Computed values

[HSE06 with spin-orbit coupling where it matters, at 300 K] wurtzite-stannite CdCu2Se4Si: density-of-states mass of the holes in HSE06 = 0.70 mₑ